Calculated properties

Task: estimate the r²SCAN result for Nb and Ti on each other's sites in Ti5NbC6 [C2/m] (charge: 0).
Answer: energy to exchange two nearby atoms 0.06 eV

Task: estimate the r2SCAN+rVV10 result for the La–Rb antisite pair in RbLaSiS4 [Pnma] (charge: 0).
Answer: energy to exchange two nearby atoms 2.25 eV

Task: estimate the r²SCAN result for the Er–Tl antisite pair in Er5Tl3 [P63/mcm] (charge: 0).
Answer: energy to exchange two nearby atoms 2.10 eV

Q: What does r²SCAN give for Pd and Se on each other's sites in Pd7Se4 [P21212] (charge: 0)?
A: The energy to exchange two nearby atoms is 1.98 eV.

Task: estimate the r²SCAN result for Fe and Si on each other's sites in YFe4Si2 [Pnnm] (charge: 0).
Answer: energy to exchange two nearby atoms 1.59 eV

Task: estimate the r²SCAN result for the Ir–Y antisite pair in B2 YIr [Pm-3m] (charge: 0).
Answer: energy to exchange two nearby atoms 4.72 eV

Q: What does r²SCAN give for Mg and Mn on each other's sites in MgMnGe [P4/nmm] (charge: 0)?
A: The energy to exchange two nearby atoms is 0.91 eV.

Task: estimate the r²SCAN result for the B–Mg antisite pair in magnesium heptaboride [Imma] (charge: 0) (remark: ends as another defect, in which an exchanged atom lies far from the site that it was given).
Answer: energy to exchange two nearby atoms 4.15 eV